Calculated properties

Q: What does r²SCAN with HSE06 band edges give for the O vacancy in rhombohedral Ba2CaC6O6N6 (No. 148) (remark: further charges may be stable)?
A: The transition level above valence band (-1/-2) is 6.02 eV and the transition level below conduction band (-1/-2) is 0.01 eV.

Q: What does r²SCAN+SOC give for electron carriers in triclinic YPSe4 (No. 2)?
A: The highest power factor over relaxation time (300 K) is 7.5 ×10¹⁰ W/(m K² s), the highest power factor over relaxation time (600 K) is 17 ×10¹⁰ W/(m K² s) and the highest power factor over relaxation time (900 K) is 26 ×10¹⁰ W/(m K² s).